First-principles data

According to r²SCAN, hexagonal ZnNiDy [P$\bar{6}$2m] has an absorption of a small sphere in water (400 to 700 nm) of 17 μm²/μm³ and an absorption of a small sphere in water (700 to 1350 nm) of 5.3 μm²/μm³.

At the r²SCAN level, monoclinic Sn$_{2}$Zn$_{3}$Sr [C2/m] shows an absorption of a small sphere in water (400 to 700 nm) of 11 μm²/μm³ and an absorption of a small sphere in water (700 to 1350 nm) of 3.5 μm²/μm³.